Compound & Space group & Method & Remark & Enthalpy of formation [eV per atom] \\
\hline
ZnZrNb2O8 & P2 & r2SCAN & - & -2.91 \\
Y2ZnAl3 & P3m1 & HSE06 & doubtful: it includes the strain energy of another functional's geometry & -0.56 \\